First-principles data

hexagonal BaMoSe₃ [P6₃/mmc, No. 194] / PET-OMat-S (machine-learned potential) / unit cell volume 263.5 Å³ / number of formula units Z 2
cubic Sc₄Fe₇Ge₆ [Im3̄m, No. 229] / r2SCAN / unit cell volume (34 atoms) 502.5 Å³
rhombohedral ZrTiN₂ [R3̄m, No. 166] / r2SCAN / unit cell volume (hexagonal axes) 129.5 Å³ / number of formula units Z 3 / volume per atom 10.79 Å³
Pt5CuSi [P4/mmm] / r2SCAN / unit cell volume 104.8 Å³ / number of formula units Z 1
monoclinic CeZrSe₄ [C2/m, No. 12] / r2SCAN+rVV10 / unit cell volume 343.7 Å³ / number of formula units Z 2 / volume per atom 28.64 Å³
trigonal MgCd₃Hg₂Te₆ [P3m1, No. 156] / r2SCAN / unit cell volume (12 atoms) 421.6 Å³ / volume per atom 35.13 Å³
monoclinic AcSbF₈ [P2₁/m, No. 11] / r2SCAN / unit cell volume 329.0 Å³ / number of atoms in the cell 20
Pr2NdSi4 [Immm] / rev-vdW-DF2 / unit cell volume 316.0 Å³ / number of atoms in the cell 14
monoclinic Hf₂Zr₂C₃ [C2/m, No. 12] / r2SCAN / unit cell volume 205.1 Å³ / number of formula units Z 2
Cs2PbO3 [Cmcm] / SevenNet-0 (machine-learned potential) / unit cell volume (Z = 4) 566.9 Å³
Cs3InV2O8 [P-3m1] / r2SCAN / unit cell volume (Z = 1) 256.5 Å³ / volume per atom 18.32 Å³
hexagonal DyNiIn [P6̄2m, No. 189] / r2SCAN / unit cell volume 178.1 Å³ / number of atoms in the cell 9 / volume per atom 19.79 Å³